Calculations on rhombohedral CrGeTe3 (0001) covered by trigonal ZrSe2 (0001) with r2SCAN+rVV10 yield an interface separation energy of 0.303 J/m^2, a smallest cross-interface atomic separation of 3.81 Å and an interfacial dipole of 0.0773 eV.

Calculations on Si0.03125Ge0.96875/Si0.28125Ge0.71875 on Ge(110) with HSE06 + SOC yield a conduction band offset of Si0.28125Ge0.71875 with respect to Si0.03125Ge0.96875 of -0.012 eV, a valence band offset of Si0.03125Ge0.96875 with respect to Si0.28125Ge0.71875 of 0.166 eV, a calculated energy gap of Si0.03125Ge0.96875 of 0.724 eV and a calculated energy gap of Si0.28125Ge0.71875 of 0.878 eV.

Calculations on a (0001)-oriented surface of Cu4Ti7S16 [R3m, #160] (terminated by a half-occupied layer of Cu, with Cu, 4 S, 3 Ti, 4 S and Ti beneath) with DFT-r2SCAN yield a WF of 4.9 eV.

Calculations on K4TlI5 [I4/mmm] with r2SCAN+rVV10 yield a ΔE_f of -1.5 eV per atom.

With DFT-r2SCAN, we obtain for TiNb6Mn2 [C2/m, #12] a C44 of 47.4 GPa, a C55 of 50.3 GPa, a C66 of 44.0 GPa, a C15 of 12.0 GPa, a C25 of 7.3 GPa and a C35 of 7.9 GPa.

With DFT-r2SCAN, we obtain for Y2(CN2)3 [C2/m, #12] (temp. 600 K) a κ_lat of 4.4 W m-1 K-1, a k_L (no isotope scattering) of 4.4 W m-1 K-1, a lattice thermal conductivity κ_L for 100 nm grains of 3.6 W m-1 K-1, a thermal diffusivity α (lattice only) of 1.7 mm²/s, a C_V/V of 2.66 MJ/(m³ K) and a heat-capacity-weighted relative anharmonic linewidth (% of phonon frequency) of 4.1.

With r2SCAN shifted to the HSE06 gap, we obtain for RbZr2(AsO4)3 [R-3c, #167] a refractive index n (λ → ∞) of 1.69, a high-frequency relative permittivity of 2.87, a RI at 589 nm of 1.72, a long-wavelength birefringence of 0.025, a 589 nm birefringence of 0.026 and an Abbe number of 45.

Calculations on C10H8N4O6V [P2_1, #4] with DFT-HSE06 yield a calculated smallest valence-to-conduction band separation at the same k-point of 3.33 eV.

Calculations on CsOCN [Ima2, #46] with DFT-r2SCAN yield a m_e* of 0.55 m_e.

With DFT-r2SCAN, we obtain for a (112)-oriented surface of SrNiIn4 [Cmcm, #63] (In-terminated, with Ni beneath) a surface relaxation Δz of the outer In atoms (relative to the slab center, outward positive) of 0.00 Å.

Calculations on HfFePtAl [F-43m] with DFT-r2SCAN yield a volume per atom of 15 Å^3/atom.

Calculations on Ca2MnPaO6 [P2_1/c, #14] with r2SCAN+U yield an energy above the hull (EAH) of 61 meV/atom, a theoretical density of 5.77 g/cm3 and a formation energy E_f calculated with spin–orbit coupling (SOC) of -3.265 eV per atom.

With r2SCAN+rVV10 shifted to the HSE06 gap, we obtain for K4La3NpS8 [R-3m, #166] a refractive index perpendicular to the c axis at 589 nm of 2.50 and a c-axis refractive index at 589 nm of 2.12.

Calculations on HfRu5Ga4 [P4/mmm, #123] with DFT-r2SCAN yield an electric field gradient V_zz at Hf of 4.99 ×10²¹ V/m², a Hf-site field-gradient asymmetry parameter of 0.00, a size of the Hf NMR quadrupolar coupling C_Q of 407 MHz and a highest ν_NQR(Hf) of 87.2 MHz.

Calculations on Ir4Rh3 [I4/mmm] with vdW-DF2 yield a density of states within about 0.2 eV of the Fermi energy of 1.031 states/eV per atom.

With DFT-PBEsol, we obtain for RbFeI3 [P63/mmc] (spins parallel) a net magnetic moment μ of 0.8 μ_B/atom.

With PET-MAD-S 1.6 (machine-learned potential), we obtain for a neutral vacant aluminum site in YScPt4Al2 [P-6m2, #187] (32-atom cell, chemical potentials of the pure elements) an E_f of 3.0 eV.

With r2SCAN+rVV10 with HSE06 band edges, we obtain for N on Te's site in MgCdTe2 [Cm] (site 2a at 0.81 0 0.93) (remark: further charges may be stable) a (0/-1) level relative to the valence band maximum of 0.19 eV and a (0/-1) level's depth below the conduction band minimum of 2.19 eV.

With strained cells' levels (r2SCAN, without spin-orbit coupling), we obtain for ordered InTe0.5Se0.5 [P-6m2, #187] a valence-band deformation potential of 2.7 eV.

Calculations on MnCo3Zn2 [Cmmm, #65] with DFT-r2SCAN yield a density of states at the Fermi level of 0.67 per eV per atom.

Calculations on Ti15S28 [P312] with r2SCAN+rVV10 yield a volume per atom of 20 Å^3/atom.

With HISS, we obtain for Bi2O2S [Pnnm, #58] a calculated band gap of 2.0 eV.

Calculations on Zr6IrPd [I4/mmm, #139] with DFT-r2SCAN yield a Zr 4d electron count per atom (filled states) of 3.1, a mean energy of the filled zirconium 4d states measured from the Fermi level of -1.62 eV, an Ir 5d electron count per atom (filled states) of 8.0, a mean energy of the filled iridium 5d states measured from the Fermi level of -3.17 eV, a Pd 4d electron count per atom (filled states) of 9.2 and a mean energy of the filled palladium 4d states measured from the Fermi level of -3.79 eV.

With DFT-HSE06, we obtain for La3MnSe6 [Cmc2_1, #36] a calculated energy gap for one spin direction of 2.79 eV.

With r2SCAN + SOC, we obtain for holes in GaAl2Sb3 [Cc, #9] (remark: The undoped crystal's own electrons and holes change the coefficient by 10 μV/K or more up to 10¹⁸ per cm³ at 900 K, and the second set's often at heavier doping and lower temperature too. Those values hang on the gap, and on giving electrons and holes the same relaxation time. r2SCAN usually makes a gap too narrow. HSE06 gives these bands a gap of 1.35 eV) a thermoelectric power at 900 K and a carrier density of 1e+18 cm⁻³ of 553 μV K⁻¹, a thermoelectric power at 900 K and a carrier density of 1e+19 cm⁻³ of 385 μV K⁻¹, a thermoelectric power at 900 K and a carrier density of 1e+20 cm⁻³ of 203 μV K⁻¹ and a thermoelectric power at 900 K and a carrier density of 1e+21 cm⁻³ of 80 μV K⁻¹.

With DFT-HSE06, we obtain for holes in RbTbS2 [R-3m, #166] a maximum power factor divided by relaxation time at room temperature of 11 ×10¹⁰ W/(m K² s), a maximum power factor divided by relaxation time at 600 K of 24 ×10¹⁰ W/(m K² s) and a maximum power factor divided by relaxation time at 900 K of 43 ×10¹⁰ W/(m K² s).

Calculations on Sc3ZnGa3Ge2 [P-62m, #189] with DFT-PBEsol yield a lowest zone-centre optic mode frequency (negative when imaginary) of 86.87 cm⁻¹, an ab-plane electron-phonon resistivity at room temperature of 46.60 uOhm cm, a 300 K lattice-scattering resistivity along c of 48.52 uOhm cm, an electron-phonon coupling constant λ of 0.391 and an electronic mean free path ℓ at room temperature of 4.795 nm.

With r2SCAN+D3(BJ), we obtain for C14H12N2S4 [P-1, #2] (at a pressure of 2 GPa) (remark: doubtful) a m_e* of 2.02 m_e.

Calculations on ZnIn2Se4 [P-42m, #111] (-2% equibiaxial strain in (001)) with DFT (LDA) (remark: without LO-TO splitting) yield a highest phonon wavenumber at q = 0 (without LO–TO splitting) of 230 cm⁻¹.

With DFT-r2SCAN, we obtain for LaCu2P2 [I4/mmm, #139] a theoretical density of 6.38 g/cm3, a formation energy ΔE_cp relative to the most competing phases of -1 meV/atom, a cohesive energy of 4.53 eV per atom and a Fermi-level density of states of 0.30 per eV per atom.

With r2SCAN with HSE06 band edges, we obtain for cadmium-site samarium in AgCd2AlO4 [I-42m, #121] (μ_i fixed by the host's decomposition phases) a formation energy with the Fermi level at midgap of 0.41 eV.

Calculations on Mg5TiAu6 [Immm, #71] with DFT-r2SCAN yield a C11 of 165 GPa, a C12 of 81.7 GPa, a C13 of 46.8 GPa, a C22 of 121 GPa, a C23 of 83.3 GPa and a C33 of 160 GPa.